{"formula": "half-Heusler YPdBi", "sg": "F-43m", "case": "(310) surface", "xc": "r²SCAN", "surface formation energy [J/m²]": 1.14}
{"formula": "MoPd2", "sg": "Immm", "xc": "r²SCAN", "magnetic moment per atom [μB per atom]": 0.00}
{"formula": "Lu5TiZn6", "sg": "Immm", "case": "on the lattice of Y5TiZn6", "xc": "r²SCAN", "avg. NN distance r_NN [Å]": 2.971, "mean bond length between the Lu site and its 14 nearest neighbours [Å]": 3.226}
{"formula": "CaBe13", "sg": "Fm-3c", "case": "(111) surface, ending in half a plane of Ca over 3 Be", "xc": "r²SCAN", "half the trace of the surface stress tensor (tensile positive) [N/m]": 0.6}
{"formula": "CaTi4O9", "sg": "P4/n", "xc": "r²SCAN", "strongest IR peak position [cm-1]": 447, "maximum IR mode intensity [km/mol]": 3574, "IR intensity summed over all modes [km/mol]": 13709, "ω_LO,max [cm-1]": 1035}
{"formula": "Ba2MgBi2", "sg": "Ibam", "case": "n-type carriers", "xc": "HSE06+SOC", "thermopower at 900 K for a doping level of 1e+18 cm⁻³ [μV/K]": -56, "thermopower at 900 K for a doping level of 1e+19 cm⁻³ [μV/K]": -333, "thermopower at 900 K for a doping level of 1e+20 cm⁻³ [μV/K]": -259, "thermopower at 900 K for a doping level of 1e+21 cm⁻³ [μV/K]": -116}
{"formula": "Ca(PF6)F", "sg": "P-1", "case": "hole carriers", "xc": "r2SCAN+SOC", "remark": "The holes are so heavy that they may hop rather than move in bands, which the calculation assumes", "thermopower at room temperature for a doping level of 1e+18 cm⁻³ [μV/K]": 843, "thermopower at room temperature for a doping level of 1e+19 cm⁻³ [μV/K]": 644, "thermopower at room temperature for a doping level of 1e+20 cm⁻³ [μV/K]": 446, "thermopower at room temperature for a doping level of 1e+21 cm⁻³ [μV/K]": 246}
{"formula": "lithium hexafluorogermanate", "sg": "P4_2/mnm", "case": "at 300 K", "xc": "r²SCAN", "phonon frequency below which 50% of the heat is carried [cm-1]": 77, "phonon frequency below which 90% of the heat is carried [cm-1]": 225}
{"formula": "MgZn2Te3", "sg": "Imm2", "xc": "PET-OMAD-S+D3(BJ) (machine-learned potential)", "lowest zone-centre optic mode frequency (negative when imaginary) [cm-1]": 46.42}
{"formula": "SrZn2In", "sg": "Pmma", "xc": "r²SCAN", "per-atom electron population of the occupied Zn(3d) states": 10, "occupied Zn 3d band centre relative to E_F [eV]": -7.61, "per-atom electron population of the occupied In(5s) states": 1.6, "occupied In 5s band centre relative to E_F [eV]": -5.31, "per-atom electron population of the occupied In(5p) states": 3.0, "occupied In 5p band centre relative to E_F [eV]": -1.97}
{"formula": "Pd7Cu", "sg": "Fm-3m", "case": "Fe atom occupying a Cu lattice site, 1 in 4", "xc": "PBEsol", "spin polarisation near the Fermi level [%]": -10.99, "maximum spin magnetic moment on a single atom [μ_B]": 3.421}
{"formula": "Ba5SnBi2", "sg": "Pnma", "xc": "r2SCAN+rVV10", "band-gap shift per unit pressure [meV/GPa]": -12.5, "theoretical derivative of the band gap with respect to ln V [eV]": 0.27, "theoretical dE_g^dir/d ln V [eV]": 0.08, "incompressibility K [GPa]": 21.6}